Al2CoCu (Cmme) was studied in PBEsol, where its unit cell volume (Z = 4) equals 193.9 Å³. Within r²SCAN+U, Br6InLiU (P-31c) is found to have a unit cell volume (18 atoms) of 633.1 Å³ and a volume per atom of 35.17 Å³.